Cs2LiCuH4 in Fddd; DFT-r2SCAN; mean electron mass 0.44 m_e
Sr2UVS6 in P-1; DFT-r2SCAN; field gradient Vzz (Sr) -3.49 ×10²¹ V/m²; field gradient's asymmetry (Sr) 0.56; quadrupole coupling size (Sr) 25.7 MHz; highest NQR line (Sr) 4.18 MHz; field gradient Vzz (V) 5.43 ×10²¹ V/m²; field gradient's asymmetry (V) 0.85
Fr3OsF7 in P4/mbm, 189Os Mössbauer effect; DFT-r2SCAN; isomer shift against a source of ¹⁸⁹Ir (Os) 1.48 mm/s
Ga0.0625In0.9375Sb/Ga0.625In0.375Sb heterojunction, pseudomorphic on In0.6875Al0.3125Sb(110); HSE06 + SOC (remark: a layer has next to no gap); electron barrier from the first layer into the second -0.212 eV; theoretical second layer's gap -0.105 eV
K3SmDy2S6 in C2/m; r2SCAN+rVV10 shifted to the HSE06 gap (remark: 4f levels left out); onset of direct absorption at 1 per μm 3.83 eV; theoretical onset above band gap 0.64 eV; onset of direct absorption at 10 per μm 3.93 eV; direct absorption at 589 nm 0.00 per μm; efficiency of an ideal solar cell 0.5 μm thick by direct absorption 0.2 %
Cd4SiS6 in Cc; r2SCAN + SOC; valence spin splitting 0.00 meV; conduction spin splitting 0.00 meV
MgAs2O4 in P42/mbc; r2SCAN shifted to the HSE06 gap; refractive index at 589 nm (across c) 1.91; refractive index at 589 nm (along c) 2.03
MgHg2F6 in P42/mnm; DFT-r2SCAN; energy above hull 53 meV/atom; cohesive energy 3.18 eV/atom; density 6.85 g/cm³; formation energy with spin-orbit coupling -2.287 eV/atom
Y2Se3 in P-3m1; DFT-HSE06; mean electron mass 0.38 m_e
Sr7Sn(BO3)6 in R-3; GW (G0W0 from r2SCAN); theoretical least direct gap 6.96 eV; quasiparticle weight at valence top 0.79; quasiparticle weight at conduction bottom 0.85; theoretical band gap with spin-orbit coupling 6.90 eV; theoretical least direct gap with spin-orbit coupling 6.97 eV
FrNiPdF5 in Imma; DFT-HSE06; sizes of the largest moments within atomic spheres (Ni) 1.76 μB
Sr2ZrAlO6 in Fm-3m; DFT-HSE06; theoretical band gap 0.0 eV
LaRhTiO6 in C2; DFT-r2SCAN; energy of formation -2.5 eV/atom
CaFe3CuAl8 in I4/mmm, random alloy; DFT-r2SCAN; mixing energy 7.2 meV/atom; interaction parameter 0.124 eV per shared site; net spin moment 0.43 μB/atom; density 4.19 g/cm³; volume above Vegard's law -0.3 %
FePd3Ge4 in Pm; DFT-PBEsol; shear modulus 60 GPa; Young's modulus 158 GPa
Li3CuO2 in I-42d; DFT-HSE06; theoretical least direct gap 2.53 eV